DFT results

Hf3C2Sb [P63/mmc]; r²SCAN+rVV10; adhesion energy per unit area on Ru(0001) calculated with r2SCAN+rVV10: 5.26 J/m²